At the r2SCAN level, hexagonal AgInPb2 in No. 187 shows a cell volume V (Z = 2) of 225.5 Å³.
According to MACE-MPA-0 (machine-learned potential), monoclinic Pb4S2SeTe in No. 8 (remark: doubtful: it relaxed to a cell whose proportions differ from the given one's by over 8%) has a cell volume V of 584.9 Å³ and a number of atoms in the cell of 16.
At the r2SCAN+rVV10 level, Bi2InS4Cl in C2/m shows a cell volume V (16 atoms) of 371.4 Å³.
At the r2SCAN level, monoclinic Ag2AlInW4O16 in No. 3 shows a cell volume V of 290.8 Å³ and a number of formula units Z of 1.
According to vdW-DF2, tetragonal Na3H2F in No. 139 has a cell volume V (12 atoms) of 160.6 Å³ and a volume per atom of 13.38 Å³.
According to r2SCAN+rVV10, RbPt4Sb2 in Cmmm has a cell volume V (14 atoms) of 324.8 Å³.
At the r2SCAN level, orthorhombic Mn2FeCoP2 in No. 26 shows a cell volume V of 140.2 Å³ and a number of formula units Z of 2.
According to r2SCAN, CuRuO2 in R-3m has a cell volume V (hexagonal axes) of 134.8 Å³ and a number of formula units Z of 3.
According to LDA, Sb in Pm-3m has a cell volume V (1 atom) of 28.41 Å³ and a volume per atom of 28.41 Å³.
According to WC, cubic Si7Ge in No. 215 has a cell volume V of 165.7 Å³ and a number of formula units Z of 1.
At the vdW-DF-C09 level, tetragonal Ca2ZnO2ClBr in No. 107 shows a cell volume V (14 atoms) of 237.4 Å³.
According to PBEsol, monoclinic V8Cr3W in No. 12 has a cell volume V (24 atoms) of 304.4 Å³.